Calculated properties

formula  space group  system  method  remark  result
monoclinic KHS<sub>3</sub>  P2<sub>1</sub>  -  r²SCAN  -  mean Bader charge (K) 0.84 e; mean Bader charge (H) 0.14 e; mean Bader charge (S) -0.33 e
monoclinic SrCuSbOSe<sub>2</sub>  P2<sub>1</sub>/m  -  r²SCAN  -  shear modulus 26.0 GPa; Young's modulus 66.9 GPa; Poisson ratio 0.29; density 5.82 g/cm³; hydrostatic bulk modulus 51.0 GPa; universal anisotropy index 0.46
orthorhombic LaAs<sub>3</sub>O<sub>9</sub>  C222<sub>1</sub>  -  r²SCAN  signs depend on the cell's orientation  second-harmonic coefficient (d14) -0.65 pm/V
tetragonal ZrFe<sub>4</sub>P<sub>2</sub>  P4<sub>2</sub>/mnm  neutral P vacancy, supercell size: 28 atoms  PBEsol+DMFT  -  largest lasting moment of a d shell in the paramagnet 1.559 μB; largest instantaneous moment of a d shell 2.249 μB